First-principles data

Task: estimate the SOGGA11 result for LiTaN2 (space group I-42d).
Answer: CBM effective mass 0.49 m_0

Task: estimate the r2SCAN+rVV10 result for Br6Cs2K3Tl (space group C2/m, #12).
Answer: CBM effective mass 0.89 m_0

Task: estimate the TASK result for GaOPSr (space group P3m1, #156).
Answer: CBM effective mass 0.30 m_0

Q: What does HSE06+D3 give for Al2S4Te (space group C2/m, #12) (+1.5% shear, axes [010] and [100])?
A: The CBM effective mass is 0.42 m_0.

Task: estimate the HSE06 hybrid DFT result for Ga2AlB2P5 (space group R3m).
Answer: CBM effective mass 0.36 m_0

Task: estimate the r2SCAN+rVV10 result for Sr4HfP4 (space group P-43n).
Answer: CBM effective mass 0.64 m_0

Task: estimate the r2SCAN+rVV10 result for K2Se5 (space group C2/m, #12).
Answer: CBM effective mass 0.45 m_0

Q: What does r2SCAN+rVV10 give for CdHgSeTe (space group P-6m2, #187)?
A: The CBM effective mass is 0.16 m_0.

Q: What does r2SCAN+rVV10 give for C16H18BrNO2 (space group P21, #4)?
A: The CBM effective mass is 3.90 m_0.

Task: estimate the GGA-PBEsol result for Cl6Cs2PbSr (space group Fm-3m, #225).
Answer: CBM effective mass 0.56 m_0

Q: What does r2SCAN meta-GGA give for Mg2SSe2Zn (space group Cmc21, #36)?
A: The CBM effective mass is 0.22 m_0.

Q: What does r2SCAN meta-GGA give for Li2S6Sc2Zr (space group C2/m, #12)?
A: The CBM effective mass is 0.63 m_0.